At the r²SCAN level, Ga3PSb2 (space group I-4m2) shows an a of 4.179 Å, a c lattice constant of 17.70 Å, a D_calc of 5.195 g cm⁻³, a mean nearest-neighbour distance of 2.532 Å, a distance from phosphorus to the closest atom in its first coordination shell of 2.449 Å and a maximum distance from P to its first-shell neighbors of 2.449 Å.